DFT results

PdCuAs6 in C2/m / r2SCAN meta-GGA / energy above hull: 49 meV/atom / cohesive energy: 3.24 eV/atom / states at Fermi level: 0.45 per eV per atom / unenhanced Sommerfeld coefficient: 8.56 mJ/(mol K²) / density: 6.39 g/cm³